Computed values

When WCo3AlCu in #139 is calculated with PBEsol+DMFT, the electronic heat capacity coefficient γ is 21.408 mJ/(mol K²).

We ran PBEsol+DMFT on V2WS4Te2 in #156 (at the lattice parameters of Ta2WS4Te2) and found that its electronic heat capacity coefficient γ is 41.616 mJ/(mol K²).

When CoNiW2P4 in #164 is calculated with PBEsol+DMFT, the electronic heat capacity coefficient γ is 7.760 mJ/(mol K²).

When an ultrathin sheet of CoSe in #166 (1L nanosheet) is calculated with PBEsol+DMFT, the electronic heat capacity coefficient γ is 5.672 mJ/(mol K²).

When β-Cr2N in #162 is calculated with PBEsol+DMFT, the electronic heat capacity coefficient γ is 12.462 mJ/(mol K²).

When WRu2Ni in #123 (uniaxially strained by +1% along [001]) is calculated with PBEsol+DMFT, the electronic heat capacity coefficient γ is 6.768 mJ/(mol K²).

When a (100)-cut slab of Ta4WC5 (approx. thickness: 14 Å, orientation: {211} (parent cubic basis), substitution: V for outermost Ta) is calculated with PBEsol+DMFT, the electronic heat capacity coefficient γ is 17.91 mJ/(mol K²).

We ran PBEsol+DMFT on TcPt3O6 in Cmmm (+3% biaxial strain in the (010) plane, other dimensions held) and found that its electronic heat capacity coefficient γ is 7.19 mJ/(mol K²).

We ran PBEsol+DMFT on HfVSe4 in #11 and found that its electronic heat capacity coefficient γ is 25.410 mJ/(mol K²).

We ran PBEsol+DMFT on Fe2AlGe in #123 and found that its electronic heat capacity coefficient γ is 13.196 mJ/(mol K²).

When Ru3Ir2Ag in #156 is calculated with PBEsol+DMFT, the electronic heat capacity coefficient γ is 16.056 mJ/(mol K²).

We ran PBEsol+DMFT on a (111)-oriented Mn3Ir surface in #221 (thickness t = 4.1 Å) and found that its electronic heat capacity coefficient γ is 17.140 mJ/(mol K²).